Simulation summary

- Cd3Al2Sn3As8 [P-42m]: HSE06 theoretical least direct gap 0.61 eV, theoretical band gap with spin-orbit coupling 0.46 eV
- rhombohedral FeBiO3 [R3c, No. 161], biaxial ε∥ = -1%, (10-10) plane: MS-B86bl magnetic moment 0.00 μB/atom [measured: FeBiO3 (perovskite): saturation moment per atom 0.01 μB (in a saturating field, 5 K, weak ferromagnetism of canted antiferromagnet, epitaxial film, SQUID magnetometry)]